First-principles data

| compound | space group | theory | remark | result |
|---|---|---|---|---|
| cubic Au1 Cu4 Rh1 | F-43m, #216 | DFT-HSE06 | - | cell volume V 313.1 Å³; number of atoms in the cell 24 |
| triclinic As8 Cd1 Si4 Zn3 | P1, #1 | DFT-HSE06 | - | cell volume V 355.4 Å³; number of atoms in the cell 16 |
| trigonal N1 Ti6 | P-31c, #163 | DFT-r2SCAN | - | cell volume V 215.0 Å³; number of formula units Z 2 |
| orthorhombic F5 N2 P1 | Immm, #71 | r2SCAN+D3(BJ) | - | cell volume V 235.0 Å³; number of atoms in the cell 16 |
| TaNbO4 | Cmmm | DFT-PBEsol | - | cell volume V 140.0 Å³; number of formula units Z 2; volume per atom 11.67 Å³ |
| tetragonal Dy1 Ge1 Pd5 | P4/mmm, #123 | DFT-r2SCAN | - | cell volume V (Z = 1) 117.0 Å³ |
| hexagonal Mn1 Si2 | P6_222, #180 | DFT-HSE06 | - | cell volume V (9 atoms) 102.7 Å³ |
| triclinic Ba1 Ga5 Si3 | P1, #1 | DFT-r2SCAN | - | cell volume V 1547 Å³; number of atoms in the cell 72 |
| SrZrAu2 | P4/mmm | vdW-DF2 | - | cell volume V (4 atoms) 102.3 Å³; volume per atom 25.58 Å³ |
| cubic F6 Na1 Sb1 | Fm-3m, #225 | DFT-PBE | - | cell volume V (Z = 4) 614.2 Å³ |
| trigonal S3 Se1 Ti1 V1 | P3m1, #156 | PBE+D3(BJ) | - | cell volume V (6 atoms) 108.5 Å³ |
| Ti3HfCu2 | P4/mmm | PET-OMat-S (machine-learned potential) | - | cell volume V 97.57 Å³; number of formula units Z 1; volume per atom 16.26 Å³ |
| cubic Ba1 Si2 | P4_332, #212 | DFT-r2SCAN | - | cell volume V (Z = 4) 305.6 Å³ |
| trigonal Mg5 P4 Sr1 | P-3m1, #164 | DFT-HSE06 | - | cell volume V 211.6 Å³; number of formula units Z 1 |
| trigonal Ge2 Sb2 Se5 | P3m1, #156 | r2SCAN+rVV10 | - | cell volume V (18 atoms) 443.3 Å³ |
| hexagonal Ta1 Zr2 | P6/mmm, #191 | SevenNet-0 (machine-learned potential) | - | cell volume V 63.03 Å³; number of formula units Z 1; volume per atom 21.01 Å³ |
| tetragonal Cd5 O1 S4 | I-4m2, #119 | DFT-PBEsol | - | cell volume V 452.3 Å³; number of atoms in the cell 20 |
| trigonal Ba1 Ce1 Ni2 P2 | P-3m1, #164 | DFT-r2SCAN | - | cell volume V 118.1 Å³; number of formula units Z 1 |
| orthorhombic C1 Si4 Sn1 | Imm2, #44 | r2SCAN+SOC | - | cell volume V 222.4 Å³; number of formula units Z 2 |
| monoclinic O5 Ta1 V1 | P2_1/m, #11 | PET-OMat-S (machine-learned potential) | - | cell volume V 186.6 Å³; number of formula units Z 2 |
| tetragonal Lu5 Pt9 Sn4 Zn1 | I-4, #82 | DFT-r2SCAN | - | cell volume V 725.8 Å³; number of formula units Z 2; volume per atom 19.10 Å³ |
| tetragonal Mn4 Pt15 Zr1 | P4/mmm, #123 | DFT-r2SCAN | - | cell volume V 304.4 Å³; number of atoms in the cell 20; volume per atom 15.22 Å³ |
| B1 MgSe | - | DFT (LDA) | - | cell volume V (8 atoms) 157.3 Å³ |
| tetragonal As4 Mg1 Zn5 | I4_1cd, #110 | r2SCAN+rVV10 | - | cell volume V 3293 Å³; number of formula units Z 16 |
| Hf2I3Br3 | Pm | PBE+D3(BJ) | doubtful | cell volume V 266.3 Å³; number of formula units Z 1 |
| Sr2MnUO6 | P21/c | DFT-r2SCAN | - | cell volume V (Z = 2) 282.6 Å³ |
| HgZn3Te4 | I-42m | DFT-r2SCAN | - | cell volume V 481.8 Å³; number of atoms in the cell 16 |
| L21 Cu2ZnAl | Fm-3m, #225 | HSEsol | - | cell volume V 202.1 Å³; number of formula units Z 4 |
| orthorhombic C4 Nb1 Ta3 | Cmmm, #65 | DFT-r2SCAN | - | cell volume V 178.8 Å³; number of formula units Z 2 |
| monoclinic As1 Pd5 | C2/m, #12 | DFT-PBE | - | cell volume V 371.5 Å³; number of formula units Z 4 |
| orthorhombic Se10 Ta3 V1 | Pmm2, #25 | DFT-PBE | - | cell volume V 363.7 Å³; number of atoms in the cell 14 |
| hexagonal Al1 In1 Mg4 Pd2 | P-6m2, #187 | DFT-r2SCAN | - | cell volume V 151.6 Å³; number of atoms in the cell 8 |